At the r²SCAN level, Ag$_2$AlInSc$_4$ [R-3m, #166] shows a length of lattice vector a of 4.882 Å and a unit-cell parameter c of 23.98 Å.
According to r²SCAN, B$_3$LaMgO$_7$ (2 2 1) [Cmme, #67] (terminated by a half layer of O over B) has an energy of occupied surface states above the valence band maximum of 0.81 eV and an azimuthally averaged tensile surface stress of 1.0 N/m.
According to r²SCAN, hexagonal close-packed La has a cohesion energy of 3.92 eV atom⁻¹ and a crystallographic density D$_x$ of 5.90 g cm⁻³. In the lab, La (hexagonal, P63/mmc) shows a cohesive energy of 4.47 eV per atom. In the lab, La (phase not stated) shows a density of 6200 kg/m³ (polycrystal, 100 K).
According to HSE, RhTa [P4/nmm, #129] has a DOS near E$_F$ (about ±0.4 eV) of 0.637 states/eV per atom.
According to SOGGA, CaHf$_2$O$_7$Zr [C2, #5] has an electron effective mass m* of 0.50 m_e.
At the r2SCAN+rVV10 with HSE06 band edges level, KNiF$_3$(100) (Pm-3m) grown on BaSnO$_3$(100) (Pm-3m) shows a valence band lineup (film measured from the substrate) of -1.44 eV and a conduction band lineup (film measured from the substrate) of 2.22 eV.
According to r²SCAN, Ga$_4$In$_5$ [C2/m, #12] has an ε″ (interband, 0.5 eV) of 181, an ε″ (interband, 0.75 eV) of 138, an ε″ (interband, 1 eV) of 92, an ε″ (interband, 1.25 eV) of 65, an ε″ (interband, 1.5 eV) of 46 and an ε″ (interband, 2 eV) of 24.
According to r²SCAN, CaSrSeTe [R3m] has an electron effective mass m* of 0.38 m_e.